Calculated properties

Compound; Symmetry; Functional; Mean Bader charge (Sc) [e]; Mean Bader charge (Co) [e]; Mean Bader charge (Cu) [e]
Sc3Co2Cu; P4/mmm; r2SCAN; 1.45; -1.50; -1.34